Nb3WC4 (space group Pm-3m) by PBEsol => cell volume (8 atoms) 86.24 Å³
MgHg$_{5}$Se$_{4}$Te$_{2}$ (space group P3m1, no. 156) by PBEsol => cell volume (12 atoms) 363.9 Å³